Calculated properties

r²SCAN with spin–orbit coupling predicts that p-type carriers in rhombohedral ordered ZnSe₀.₇₅S₀.₂₅ in #160 has a thermopower S with 1e+18 carriers/cm³ at 900 K of 642 uV/K and a thermopower S with 1e+19 carriers/cm³ at 900 K of 445 uV/K.
r2SCAN predicts that a neutral vacant Mo site (site 1 of 2) in trigonal Mo₂Se₆Ti in #156 (36-site supercell) has an electronic DOS in a window of about ±0.4 eV centered on the Fermi energy of 0.394 states/eV per atom.
r²SCAN+D3(BJ) gives monoclinic NbPt₂S₄Te₂ in #12 a volumetric mass density of 7.173 g cm⁻³, a mean distance to the closest neighbouring atom of 2.473 Å, a lattice constant a of 18.59 Å, a unit-cell edge length b of 3.579 Å, a c-axis length of 6.071 Å and an interaxial angle β in the conventional cell of 96.75 °.
HSE06 predicts that tetragonal BaF₈PbRa₂ in #123 has a cell volume per atom of 20.2 Å^3/atom.
r²SCAN+rVV10 predicts that triclinic C₁₉H₁₆O₂ in #2 has a shear modulus G of 4.9 GPa, an E of 13.0 GPa, a Poisson coefficient of 0.32, a volumetric mass density of 1.35 g cm⁻³, a bulk modulus of elasticity of 12.1 GPa and a universal anisotropy index A^U of 4.9.
r²SCAN+rVV10 predicts that rhombohedral Sb₄Sn₃Zn in #160 has a plasma frequency of 1.34 eV, a Fermi velocity vF (rms) of 3.79 ×10⁵ m/s, a ρ0λ product of 108 ×10⁻¹⁶ Ω m², a minimum plasma frequency of 0.68 eV, a largest intraband plasma frequency of 1.57 eV and a resistivity scaling figure of merit ρλ for the best axis of 79.5 ×10⁻¹⁶ Ω m².
r2SCAN gives orthorhombic AlPd₆Sb in #38 a lattice constant a of 7.872 Å, a unit-cell edge length b of 5.582 Å, a c-axis length of 16.77 Å, a volumetric mass density of 10.65 g cm⁻³ and a mean distance to the closest neighbouring atom of 2.731 Å.
r2SCAN predicts that tetragonal Co₄NbSc₃ in #139 has a magnitude of the Co quadrupole coupling constant of 2.88 MHz and a highest nuclear quadrupole resonance frequency of cobalt of 0.571 MHz.